DFT results

Pm-3m NbRh3(111) on P-3m1 Mg3Sb2(0001), fit 2 | r²SCAN+rVV10 (remark: this method failed a lab check: work of separation) | W_sep: 2.26 J m⁻²
zirconia(110) [P21/c]/HZO(110) [P-1] [baddeleyite (110)] interface | r²SCAN+rVV10 | W_sep: 3.50 J m⁻² | minimum distance across the interface d_min: 2.05 Å | interface dipole Δ: -0.0397 eV
Pm-3m CsBr(110) on P-4m2 Si3Ge(112) [diamond structure (110)] | r²SCAN+rVV10 | W_sep: 0.309 J m⁻² | minimum distance across the interface d_min: 2.38 Å | interface dipole Δ: -1.72 eV
I4/mcm W2B(101) on C2/m TaSb2(20-1) | r²SCAN+rVV10 | W_sep: 2.91 J m⁻² | minimum distance across the interface d_min: 2.41 Å | contact potential difference: -0.43 eV